Simulation summary

| compound | symmetry | method | closest Pt–Pt contact distance [angstrom] | minimum Pd–Pt interatomic distance [angstrom] | minimum Hf–Pd interatomic distance [angstrom] | closest Pd–Pd contact distance [angstrom] |
|---|---|---|---|---|---|---|
| HfPd₄Pt₃ | Immm, No. 71 | DFT-r2SCAN | 2.76 | 2.77 | 2.78 | 2.78 |